DFT results

Formula	Space group	Case	Method	Remark	Result
RbPaS3	P63/mmc	-	r2SCAN+rVV10	-	net moment 0.00 μB per atom
BaSrBi	Imm2	(100) surface, 7.7 Å film	PBE+D3	doubtful: it includes the strain energy of another functional's geometry	surface energy 0.67 J/m²
Ga2B4P5O20(PO4)	P-4	-	r2SCAN meta-GGA	-	volume 11.6 Å³ per atom
SrAs2O6	P-31m	-	a calculation of effective masses (r2SCAN on HSE06's structure, without spin-orbit coupling)	-	mean hole mass 6.53 mₑ; density-of-states mass of the electrons 0.47 mₑ; electron mass in the lightest direction 0.43 mₑ; electron mass in the heaviest direction 0.63 mₑ; electrons' distance to the next band at their edge 1.84 eV; density-of-states mass of the holes 17.23 mₑ